Crystal; Symmetry; Theory; AFQMC volume correction [%]
SnSrBaO₄; I4mm, #107; AFQMC on the volume (against r2SCAN); -0.9